First-principles data

formula & space group & system & theory & resistivity due to phonon scattering at 300 K, calculated with the r2SCAN functional and any correction for spin-orbit interaction [μΩ cm] & electronic mean free path ℓ at T = 300 K from r²SCAN, with any spin–orbit coupling correction included [nm] \\
\hline
Cu$_4$AlSi & P2$_1$/m, No. 11 & spin-orbit: if heavy & phonons alone in r2SCAN, at 300 K & 7.03 & 22.5 \\
Nb$_3$Tc$_4$Ga$_2$ & I4/mmm, No. 139 & spin-orbit: if heavy & phonons alone in r2SCAN, at 300 K & 16.02 & 14.0 \\